Within r²SCAN, Li4P2O7 (P2_1/c, #14) is found to have an average Bader charge of Li of 0.90 e, an average Bader charge of P of 3.87 e and an average Bader charge of O of -1.62 e.
N-type conduction in Sc4GeTe4 (C2/m, #12) was studied in HSE06 + SOC, where its thermoelectric power (TEP) at 900 K with doping of 1e+18 per cubic centimetre equals -34 μV/K, its thermoelectric power (TEP) at 900 K with doping of 1e+19 per cubic centimetre equals -36 μV/K, its thermoelectric power (TEP) at 900 K with doping of 1e+20 per cubic centimetre equals -48 μV/K and its thermoelectric power (TEP) at 900 K with doping of 1e+21 per cubic centimetre equals -60 μV/K.
GaTi3C (Pmmm, #47) was studied in r²SCAN, where its n(Ti 3d) per atom summed over filled states equals 2.8, its Ti 3d-band center vs. EF (occupied states) equals -2.07 eV, its n(Ga 4s) per atom summed over filled states equals 1.2, its Ga 4s-band center vs. EF (occupied states) equals -6.71 eV, its n(Ga 4p) per atom summed over filled states equals 2.6 and its Ga 4p-band center vs. EF (occupied states) equals -2.55 eV.
BiIn2Y5 (I4/mcm, #140) was studied in r²SCAN, where its absolute local spin moment on Y including SOC equals 0.20 μ_B and its total spin moment (SOC included) equals 2.08 μB per formula unit.
CaCuPtO4 (Imma) was studied in r2SCAN+U, where its volume equals 12.7 A^3/atom.
Ti6ZnSe2 (P-62m) was studied in r²SCAN, where its EFG tensor eigenvalue Vzz for Zn equals -3.88 ×10²¹ V/m², its asymmetry parameter of the electric field gradient at Zn equals 0.00, its magnitude of e²qQ/h at the Zn site equals 11.5 MHz, its Zn NQR frequency ν_NQR (highest line) equals 3.44 MHz, its EFG tensor eigenvalue Vzz for Se equals -0.09 ×10²¹ V/m² and its asymmetry parameter of the electric field gradient at Se equals 0.00.
Within r2SCAN+rVV10 with HSE06 band edges, the cubic PbTiO3 (100)/TiO2 (112) [I4_1/amd] heterointerface is found to have a valence-band offset (PbTiO3 minus TiO2) of 2.83 eV and a conduction-band offset (PbTiO3 minus TiO2) of 1.95 eV.
Zn4Ag3MgBa2 (P-4m2, #115) was studied in r²SCAN, where its imaginary dielectric function ε2 (interband only) at 3 eV equals 5.8 and its imaginary dielectric function ε2 (interband only) at 5 eV equals 3.5.
IrSbS (Pca2_1, #29) was studied in GW (G0W0 from r2SCAN), where its calculated minimum direct energy gap equals 2.18 eV, its VBM quasiparticle weight Z equals 0.78, its renormalisation factor Z at the conduction-band minimum equals 0.79, its calculated Eg^SOC equals 1.61 eV and its calculated direct gap Eg,dir with spin-orbit coupling included equals 2.09 eV.
Within r2SCAN+U, SrCoSe2O8 (R-3, #148) (at T = 300 K) is found to have a wavenumber below which modes carry 50% of the heat in a polycrystal with 100 nm grains of 64 cm^-1 and a wavenumber below which modes carry 90% of the heat in a polycrystal with 100 nm grains of 246 cm^-1.
P on Si's site next to interstitial H in zinc-blende SiGe (F-43m) (an ordered alloy) was studied in HSE (remark: P_Si(+1) can rearrange into a lower defect), where its binding energy Eb for EF at midgap (isolated defects minus complex) equals 0.43 eV, its binding energy Eb for EF at the CBM (isolated defects minus complex) equals 0.43 eV and its binding energy Eb for neutral pair from neutral constituents (isolated defects minus complex) equals 1.34 eV.
Within r²SCAN, VKSe2 (R-3m, #166) is found to have a me* in the ab plane of 2.0 m_e.